First-principles data

Q: What does r2SCAN with spin–orbit coupling give for tetragonal Ta2PbLi2O7 (space group #139)?
A: The spin-orbit-induced spin splitting in the valence band is 0.00 meV, the spin-splitting coefficient α_VB is 0.00 eV Å, the conduction-band spin splitting is 0.00 meV and the conduction-band spin-splitting constant α is 0.00 eV Å.

Q: What does r²SCAN give for cubic Rh3V (space group #221) (+1.6% equibiaxial strain in (001))?
A: The volumetric mass density is 10.88 g/cm^3, the average nearest-neighbor distance ⟨d_NN⟩ is 2.675 angstrom, the shortest V nearest-neighbour distance is 2.675 angstrom, the longest V–X distance (X = first-shell neighbor) is 2.715 angstrom and the lattice strain Δd/d_0 of the (001) planes is -1.418 %.

Task: estimate the r2SCAN+rVV10 result for monoclinic Y4N2Te3 (space group #14).
Answer: Y 4d orbital occupancy per atom 1.6, VBM-referenced center of mass of the occupied Y 4d partial DOS -2.36 eV, N 2p orbital occupancy per atom 4.1, VBM-referenced center of mass of the occupied N 2p partial DOS -2.14 eV, Te 5s orbital occupancy per atom 1.7 and VBM-referenced center of mass of the occupied Te 5s partial DOS -10.39 eV

Task: estimate the r²SCAN result for tetragonal RhRuYP2 (space group #119).
Answer: shortest P–P bond length 2.29 angstrom, closest Rh–P contact distance 2.37 angstrom, closest Ru–P contact distance 2.37 angstrom and closest Y–P contact distance 3.04 angstrom

Q: What does HSE06 give for trigonal NiIrPt (space group #156)?
A: The magnetization M is 0.82 μB per atom.

Task: estimate the r²SCAN result for Ba8Mg (space group I4/mmm).
Answer: convex hull distance ΔE_hull 23 meV per atom, E_coh per atom 1.99 eV atom⁻¹ and volumetric mass density 3.40 g/cm^3

Task: estimate the r2SCAN with HSE06 band edges result for an Ag-site vacancy (v(Ag)) in maricite-type VMgAgO4 (remark: further charges may be stable).
Answer: no-phonon line energy for electron trapping by the defect in charge state 0 3.17 eV, lattice relaxation energy for electron capture by the 0 charge state 0.86 eV, average vibrational quantum for electron capture by a centre of charge 0 59 meV, lower bound on the Huang–Rhys factor S for electron capture in charge state 0 14.5, classical CC-diagram barrier to nonradiative electron trapping by a defect of charge 0 1.57 eV and emission peak energy for radiative electron capture in charge state 0 2.32 eV

Task: estimate the rVV10 result for monoclinic BiSb3SeTe5 (space group #6).
Answer: lowest q = 0 optical phonon frequency ν_opt (minus sign if imaginary) 36.98 cm⁻¹

Q: What does r²SCAN give for CaHf4N6 (space group Cmcm)?
A: The average volume per atom is 12.7 Å³/atom.

Q: What does r²SCAN give for HfZrPd6 (space group P63/mmc)?
A: The interband part of Im ε(ω) at a photon energy of 0.5 eV is 9.5, the interband part of Im ε(ω) at a photon energy of 0.75 eV is 8.5, the interband part of Im ε(ω) at a photon energy of 1 eV is 13, the interband part of Im ε(ω) at a photon energy of 1.25 eV is 16, the interband part of Im ε(ω) at a photon energy of 1.5 eV is 18 and the interband part of Im ε(ω) at a photon energy of 2 eV is 29.

Q: What does r²SCAN give for orthorhombic Pd4Y3Ca3 (space group #38)?
A: The average volume of calcium atoms by Bader partitioning is 16.3 Å^3, the average volume of yttrium atoms by Bader partitioning is 19.7 Å^3 and the average volume of palladium atoms by Bader partitioning is 34.4 Å^3.

Q: What does vdW-DF3-opt1 give for the (100) facet of tetragonal RuSrPF (space group #129) (thickness t = 4.0 Å)?
A: The surface electron affinity (EA) is 4.09 eV.

Q: What does r2SCAN+U give for cubic CeRbFr2Cl6 (space group #225)?
A: The Ce-site μ_spin magnitude (incl. SOC) is 0.98 Bohr magnetons and the total spin magnetic moment with spin-orbit coupling is 0.99 μB per formula unit.

Q: What does r²SCAN give for monoclinic CsNa2Cl3·2H2O (space group #15)?
A: The optical dielectric constant is 2.39, the ionic contribution to the dielectric constant is 3.48, the real part of the refractive index is 1.55, the birefringence is 0.031, the reflectivity below the band gap is 0.046 and the high-frequency polarizability α_∞ is 15.8 Å³ per formula unit.

Task: estimate the r2SCAN with HSE06 band edges result for W on Sb's site in Sr3Ga3SbSi2O14 (space group P321).
Answer: ZPL position for hole capture by a center of charge 0 4.21 eV, lattice reorganization energy λ (h⁺ capture, initial q = 0) 1.16 eV, avg. phonon energy (h⁺ capture at q = 0) 77 meV, Huang–Rhys factor (lower bound) for hole capture in the 0 charge state 15.1 and luminescence band maximum for radiative capture of a hole by the defect with charge 0 3.05 eV

Q: What does r2SCAN+U+rVV10 give for monoclinic MnBaNa2Cl8 (space group #10)?
A: The average volume per atom is 24.9 Å³/atom.